ilmenite-type KSbO₃ | r2SCANh, of the electrons alone, at long wavelengths | refractive index anisotropy (Δn): 0.150 | index of refraction: 1.709
rhombohedral CGe₂Si₅ (R3m) | r2SCAN | E_form: 0.3 eV/atom